DFT results

r2SCAN+rVV10 predicts that YBiSe3 (R3m) has a calculated least direct gap with spin-orbit coupling of 0.57 eV.